Calculated properties

Q: What does r2SCAN+U give for MnFe(BO3)(CO3) (P2/c)?
A: The computed minimum direct energy gap is 1.41 eV.